Task: estimate the PBEsol+DMFT result for TiV3SSe7 (Pm).
Answer: coefficient of the T-linear term in the electronic heat capacity 61.32 mJ/(mol K²)

Q: What does r2SCAN meta-GGA give for Sr2AgAuO4 (C2/m)?
A: The phonon entropy at 50 K is 27.2 J/(mol K), the phonon entropy at 100 K is 76.8 J/(mol K), the phonon entropy at 200 K is 160.8 J/(mol K), the phonon entropy at 298 K is 224.8 J/(mol K), the phonon entropy at 600 K is 352.8 J/(mol K) and the phonon entropy at 1000 K is 452.0 J/(mol K).